## SrZr₄N₆ (Cmcm)
r²SCAN with spin–orbit coupling results
spin splitting of the valence band: 0.00 meV
coefficient α of the SOC-induced valence-band spin splitting: 0.00 eV Å
magnitude of the conduction-band spin splitting: 0.00 meV
CB spin-splitting coefficient α: 0.00 eV Å

## KTlCdSnS4 (I222)
DFT-HSE06 results
cell parameter a: 6.794 angstrom
lattice parameter b: 7.885 angstrom
unit-cell parameter c: 7.889 angstrom
density ρ: 4.737 g/cm³
mean NN distance: 2.663 angstrom